AlGaNP in Pc, monoclinic | PET-MAD-S 1.6 (machine-learned potential) | cell volume (16 atoms): 243.7 Å³
Na4PbO3 in Cc | DFT (PBEsol) | cell volume (32 atoms): 551.4 Å³
Au2Cu9Pt in P-3m1, trigonal | MACE-MPA-0 (machine-learned potential) | cell volume (Z = 1): 160.8 Å³ | volume per atom: 13.40 Å³
cubic Ho2O3 | r2SCAN meta-GGA | cell volume (80 atoms): 1166 Å³
PdAsSe in P213 | DFT (PBEsol) | cell volume (12 atoms): 224.4 Å³
ordered Ge0.125Si0.875 in P-43m, cubic | MACE-MPA-0 (machine-learned potential) | cell volume: 166.1 Å³ | number of atoms in the cell: 8
AlAsO4 in R32 | r²SCAN+rVV10 | cell volume (hexagonal axes, Z = 6): 616.3 Å³
O6Pd3Sr in Cmmm, orthorhombic | r2SCAN meta-GGA | cell volume: 242.4 Å³ | number of formula units Z: 2
Bi3In3Pd in I4mm, tetragonal | r2SCAN meta-GGA | cell volume (14 atoms): 371.2 Å³
AlRuSi in P-1, triclinic | r2SCAN meta-GGA | cell volume: 78.96 Å³ | number of formula units Z: 2
Ag2InGaSSe3 in P1 | DFT (PBEsol) | cell volume: 198.4 Å³ | number of formula units Z: 1
CoW in Pmma, orthorhombic | PET-OMat-S (machine-learned potential) | cell volume: 52.61 Å³ | number of formula units Z: 2
HfV2C2 in Immm | SevenNet-l3i5 (machine-learned potential) | cell volume: 121.4 Å³ | number of atoms in the cell: 10
orthorhombic LaO3Sc | DFT (PBEsol) | cell volume (20 atoms): 262.1 Å³ | volume per atom: 13.11 Å³
Rb5Sr2Bi3 in I4/mmm | PET-OMat-S (machine-learned potential) | cell volume: 987.4 Å³ | number of formula units Z: 2
ordered Na0.5K0.5Cl in P4/mmm, tetragonal | r2SCAN meta-GGA | cell volume: 108.4 Å³ | number of atoms in the cell: 4